First-principles data

## tetragonal CuGa2Al2 [I4/mmm]
vdW-DF-cx results
unit cell volume (10 atoms): 153.9 Å³

## tetragonal Hf4ZrC4 [I4/m]
r²SCAN results
unit cell volume: 252.7 Å³
number of formula units Z: 2
volume per atom: 14.04 Å³

## BaSr2MgO [P4/mmm]
vdW-DF results
unit cell volume (5 atoms): 161.0 Å³

## orthorhombic scandium sesquitelluride [Fddd]
PBEsol results
unit cell volume (Z = 16): 2277 Å³
volume per atom: 28.46 Å³

## trigonal InBN2 [P3m1]
PET-OMAD-S (machine-learned potential) results
unit cell volume: 41.91 Å³
number of formula units Z: 1
volume per atom: 10.48 Å³

## tetragonal PtAg2Au [P4/mmm]
PET-OMAD-S (machine-learned potential) results
unit cell volume: 64.66 Å³
number of formula units Z: 1

## monoclinic NiCu5 [P2/m]
SevenNet-l3i5 (machine-learned potential) results
unit cell volume (Z = 1): 69.54 Å³

## trigonal V2CrRuN4 [P3m1]
PET-OMAD-S (machine-learned potential) results
unit cell volume (8 atoms): 68.03 Å³
volume per atom: 8.503 Å³

## purple plague (gold dialuminide) [Fm-3m]
HSEsol+SOC results
unit cell volume (Z = 4): 212.4 Å³

## cubic LiSc2Pd [Fm-3m]
PBE results
unit cell volume: 297.6 Å³
number of atoms in the cell: 16
volume per atom: 18.60 Å³

## ScAlCrTiO6 [P1]
r²SCAN+U results
unit cell volume: 101.7 Å³
number of formula units Z: 1

## Ti2Ru4AgAl3 [P4mm]
PBEsol results
unit cell volume: 141.8 Å³
number of formula units Z: 1

## triclinic C4H4Cl2 [P-1]
rVV10 results
unit cell volume (Z = 2): 258.2 Å³

## trigonal MgZnTe2 [P3m1]
PBE results
unit cell volume (4 atoms): 128.1 Å³

## KLiTa2O6 [C2]
SevenNet-0 (machine-learned potential) results
unit cell volume (20 atoms): 284.3 Å³

## orthorhombic Hg3ZnS2Se2 [Cmm2]
Stillinger-Weber (force field) results
unit cell volume: 403.5 Å³
number of formula units Z: 2